First-principles data

At the HSE06 + spin-orbit coupling level, AlB2-type MgB2 shows a S_a (undoped, 300 K) of 3 μV/K, a S_a (undoped, 600 K) of 7 μV/K, a S_a (undoped, 900 K) of 10 μV/K, an intrinsic c-axis thermopower at 300 K of 1 μV/K, an intrinsic c-axis thermopower at 600 K of 3 μV/K and an intrinsic c-axis thermopower at 900 K of 4 μV/K.
At the r2SCAN + spin-orbit coupling level, tetragonal LaBiOSe2 [P4/nmm, tetragonal] (remark: The undoped crystal's own electrons and holes change the coefficient by 10 μV/K or more up to 10¹⁹ per cm³ at 600 K and up to 10²⁰ at 900 K, and the second set's often at heavier doping and lower temperature too. Those values, of which some even have their sign reversed, hang on the gap, and on giving electrons and holes the same relaxation time. r2SCAN usually makes a gap too narrow. HSE06 gives these bands a gap of 0.44 eV) shows a Seebeck coefficient S of the undoped material at 300 K of -217 μV/K, a Seebeck coefficient S of the undoped material at 600 K of -144 μV/K and a Seebeck coefficient S of the undoped material at 900 K of -123 μV/K.
According to r2SCAN + spin-orbit coupling, monoclinic silver manganese oxide (AgMnO4) [P21/c, monoclinic] (remark: The undoped crystal's own electrons and holes change the coefficient by 10 μV/K or more up to 10¹⁸ per cm³ at 600 K and up to 10²⁰ at 900 K, and the second set's often at heavier doping and lower temperature too. Those values hang on the gap, and on giving electrons and holes the same relaxation time. r2SCAN usually makes a gap too narrow. HSE06 gives these bands a gap of 1.41 eV) has a Seebeck coefficient S of the undoped material at 600 K of 163 μV/K and a Seebeck coefficient S of the undoped material at 900 K of 117 μV/K.
According to HSE06 + spin-orbit coupling, monoclinic Sr2Bi2O2Se3 [C2/m, monoclinic] has an intrinsic Seebeck coefficient along the direction of highest electrical conductivity at 600 K of -485 μV/K, an intrinsic Seebeck coefficient along the direction of highest electrical conductivity at 900 K of -285 μV/K, a Seebeck coefficient S of the undoped material at 600 K along the axis of second-highest conductivity of 874 μV/K, a Seebeck coefficient S of the undoped material at 900 K along the axis of second-highest conductivity of 679 μV/K, a S (undoped, third-best conducting axis, 600 K) of 1126 μV/K and a S (undoped, third-best conducting axis, 900 K) of 821 μV/K.
According to r2SCAN + spin-orbit coupling, rhombohedral CuAsO3 [R-3, rhombohedral] (remark: The undoped crystal's own electrons and holes change the coefficient by 10 μV/K or more up to 10²¹ per cm³ at 300 K, up to 10²¹ at 600 K and up to 10²¹ at 900 K, and the second set's often at heavier doping and lower temperature too. Those values, of which some even have their sign reversed, hang on the overlap, and on giving electrons and holes the same relaxation time. r2SCAN can close a real gap. HSE06 gives these bands a gap of 0.80 eV; The holes are so heavy that they may hop rather than move in bands, which the calculation assumes) has a Seebeck coefficient S of the undoped material at 300 K of -46 μV/K, a Seebeck coefficient S of the undoped material at 600 K of -60 μV/K and a Seebeck coefficient S of the undoped material at 900 K of -66 μV/K.
At the r2SCAN + spin-orbit coupling level, monoclinic SrRh2(SeO3)4 [P2/m, monoclinic] shows a Seebeck coefficient S of the undoped material at 900 K of -285 μV/K.
According to r2SCAN + spin-orbit coupling, tetragonal calcium silicide (Ca5Si3) [I4/mcm, tetragonal] (remark: The undoped crystal's own electrons and holes change the coefficient by 10 μV/K or more up to 10²¹ per cm³ at 300 K, up to 10²¹ at 600 K and up to 10²¹ at 900 K, and the second set's often at heavier doping and lower temperature too. Those values, of which some even have their sign reversed, hang on the overlap, and on giving electrons and holes the same relaxation time. r2SCAN can close a real gap. HSE06 gives these bands no gap) has a S_a (undoped, 300 K) of -14 μV/K, a S_a (undoped, 600 K) of -41 μV/K, a S_a (undoped, 900 K) of -56 μV/K, an intrinsic c-axis thermopower at 300 K of 60 μV/K, an intrinsic c-axis thermopower at 600 K of 67 μV/K and an intrinsic c-axis thermopower at 900 K of 65 μV/K.
According to r2SCAN + spin-orbit coupling, 3R-CaGe2 [R-3m] (remark: The undoped crystal's own electrons and holes change the coefficient by 10 μV/K or more up to 10²⁰ per cm³ at 300 K, up to 10²⁰ at 600 K and up to 10²⁰ at 900 K, and the second set's often at heavier doping and lower temperature too. Those values, of which some even have their sign reversed, hang on the overlap, and on giving electrons and holes the same relaxation time. r2SCAN can close a real gap) has a S_a (undoped, 300 K) of -33 μV/K, a S_a (undoped, 600 K) of -58 μV/K, a S_a (undoped, 900 K) of -77 μV/K, an intrinsic c-axis thermopower at 300 K of -16 μV/K, an intrinsic c-axis thermopower at 600 K of -24 μV/K and an intrinsic c-axis thermopower at 900 K of -24 μV/K.